DFT results

formula; space group; case; method; remark; result
tetragonal ordered AlSb0.5As0.5; P-4m2; H(i) center; r²SCAN+rVV10 with HSE06 band edges; -; "transition level above valence band (+1/-1) 0.56 eV; transition level below conduction band (+1/-1) 0.77 eV"
pyrite PtP2; -; S(P) center; r²SCAN with HSE06 band edges; further charges may be stable; "transition level above valence band (+1/0) 1.51 eV; transition level below conduction band (+1/0) 0.17 eV"
rhombohedral Zn3InGaO6; R3m; Al(Zn) center, site 3a: 0 0 0.12; HSE; -; "transition level above valence band (+1/0) 2.77 eV; transition level below conduction band (+1/0) 0.03 eV"
tetragonal ordered ZnSe0.2S0.8; I-4m2; V(Se) center; HSE; -; "transition level above valence band (+2/0) 1.48 eV; transition level below conduction band (+2/0) 1.57 eV; transition level above valence band (0/-1) 2.55 eV; transition level below conduction band (0/-1) 0.50 eV; transition level above valence band (-1/-2) 2.70 eV; transition level below conduction band (-1/-2) 0.35 eV"